Calculated properties

Co3Ga2Sn2 (R-3m) was studied in PBEsol, where its unit cell volume (hexagonal axes) equals 306.2 Å³, its number of atoms in the cell equals 21 and its volume per atom equals 14.58 Å³.
Mg2 Pb3 S3 Se2 (Imm2, orthorhombic) was studied in HSE06, where its volume of the conventional unit cell (20 atoms) equals 485.9 Å³.
Be1 Ga1 P3 Si1 (I-42d, tetragonal) was studied in r2SCAN+rVV10, where its unit cell volume (48 atoms) equals 850.6 Å³ and its volume per atom equals 17.72 Å³.
Ir1 Mo1 (Cmmm, orthorhombic) was studied in PBEsol, where its cell volume V (8 atoms) equals 117.6 Å³.
Within r2SCAN+rVV10, Ir1 Te5 (C2/m, monoclinic) is found to have a cell volume (12 atoms) of 338.4 Å³ and a volume per atom of 28.20 Å³.
Within r2SCAN+rVV10, cubic Cs<sub>2</sub>KMnF<sub>6</sub> is found to have a cell volume (40 atoms) of 719.6 Å³.
Nb1 P2 Ta1 (Imm2, orthorhombic) was studied in PET-OMAD-S (machine-learned potential), where its conventional cell volume equals 124.1 Å³ and its number of formula units Z equals 2.
Within PBEsol, BePd2 (I4/mmm) is found to have a unit cell volume (Z = 2) of 72.80 Å³.
Within PBEsol, Ag1 Au1 Ga4 La2 (Amm2, orthorhombic) is found to have a unit cell volume (16 atoms) of 326.9 Å³ and a volume per atom of 20.43 Å³.
Au4 In3 Sb2 Sn3 (R3m, rhombohedral) was studied in PBEsol, where its cell volume V (hexagonal axes, 36 atoms) equals 883.6 Å³.
Within PBEsol, Ti2Rh2Co2ZnAl (P-4m2) is found to have a unit cell volume of 102.6 Å³ and a number of formula units Z of 1.
Ag8Sb (I4/mmm) was studied in r²SCAN, where its conventional cell volume equals 327.3 Å³ and its number of atoms in the cell equals 18.
Ba4 Se1 Te3 (Pm-3m, cubic) was studied in MACE-MPA-0+D3(BJ) (machine-learned potential), where its volume of the unit cell equals 328.4 Å³ and its number of formula units Z equals 1.
Within r²SCAN, O7 Sb2 Te2 (C2/m, monoclinic) is found to have a conventional cell volume (22 atoms) of 367.6 Å³.
Pt2 S2 Se1 Te1 (P3m1, trigonal) was studied in rVV10, where its unit-cell volume (12 atoms) equals 262.3 Å³.
Within HSE06, Cu2 Se3 Zr1 (C2/m, monoclinic) is found to have a unit cell volume (24 atoms) of 515.3 Å³.
Co4 Fe5 Pt1 (P4/mmm, tetragonal) was studied in PET-OMat-S (machine-learned potential), where its unit-cell volume (10 atoms) equals 119.8 Å³ and its volume per atom equals 11.98 Å³.
Within HSE12s, Ti3Ru (Fm-3m) (remark: doubtful: the cells may be in different spin or electronic states, so their differences needn't come from the stated change) is found to have a cell volume V (16 atoms) of 244.1 Å³.
Cs2 F12 Ni3 V1 (R-3m, rhombohedral) was studied in r2SCAN+U, where its unit cell volume (hexagonal axes) equals 830.0 Å³ and its number of formula units Z equals 3.
Within PBEsol, Al3GaP2As2 (Pm) is found to have a conventional cell volume (8 atoms) of 172.4 Å³.
Within MACE-MPA-0 (machine-learned potential), Al1 In1 Sb2 (Cm, monoclinic) is found to have a cell volume of 211.1 Å³, a number of formula units Z of 2 and a volume per atom of 26.39 Å³.
Within PET-OMAD-S (machine-learned potential), Ba3 Sn1 Te4 (Pmm2, orthorhombic) is found to have a volume of the conventional unit cell (Z = 1) of 319.4 Å³.
Ag1 Ho1 O2 (R-3m, rhombohedral) was studied in SevenNet-0 (machine-learned potential) (remark: not the ground state), where its conventional cell volume (hexagonal axes) equals 173.9 Å³ and its number of atoms in the cell equals 12.
Within r²SCAN, Br1 Mg2 P3 (C2/c, monoclinic) is found to have a unit cell volume of 547.4 Å³, a number of atoms in the cell of 24 and a volume per atom of 22.81 Å³.
Ta2C (Pnma) was studied in r²SCAN, where its unit cell volume (12 atoms) equals 165.9 Å³.
Al2 Mg2 N4 Sr1 (Cm, monoclinic) was studied in HSE06, where its unit cell volume (Z = 2) equals 220.8 Å³.
Within optPBE-vdW, Br6 Li2 Ru1 (R-3, rhombohedral) is found to have a cell volume V (hexagonal axes) of 693.8 Å³, a number of formula units Z of 3 and a volume per atom of 25.70 Å³.
Within optB88-vdW, Cd4 S5 Zn1 (I-4m2, tetragonal) is found to have a cell volume V of 491.7 Å³, a number of formula units Z of 2 and a volume per atom of 24.59 Å³.
Within r²SCAN, As2 Ba1 Fe1 Ru1 (I-4m2, tetragonal) is found to have a unit cell volume of 211.7 Å³ and a number of formula units Z of 2.
Within PBEsol, wurtzite GaAs (P6<sub>3</sub>mc, hexagonal) is found to have a unit cell volume (4 atoms) of 92.05 Å³.
O8 Th3 Zr1 (R-3m, rhombohedral) was studied in r²SCAN, where its volume of the unit cell (hexagonal axes, Z = 3) equals 495.4 Å³.
Within r²SCAN, Mg5 Sn6 Y4 (Cmc2<sub>1</sub>, orthorhombic) is found to have a conventional cell volume (60 atoms) of 1578 Å³ and a volume per atom of 26.30 Å³.